Calculated properties

O6 Pb2 Po1 Te1 in P2_1 by HSE06 with spin-orbit coupling -> HSE06+SOC band gap 3.07 eV, valence-band-edge spin splitting calculated with HSE06 68 meV, HSE06 spin splitting at the conduction band minimum 132 meV, CBM Rashba splitting coefficient calculated with HSE06 1.04 eV Å, HSE06 single-axis weight of the spin polarisation at the bottom of the conduction band 72 %, overall weight of one spin axis in the CB-edge spin texture with the HSE06 hybrid functional 66 %
ordered CdI0.5Br1.5 in Pmn2_1 by HSE06 with spin-orbit coupling -> HSE06+SOC band gap 2.54 eV, valence-band-edge spin splitting calculated with HSE06 94 meV, α_R (VBM, HSE06) 1.07 eV Å, HSE06 share of the spin texture along one axis near the VBM 100 %, HSE06 overall share of valence-band-edge spins along a single axis 100 %, HSE06 spin splitting at the conduction band minimum 2 meV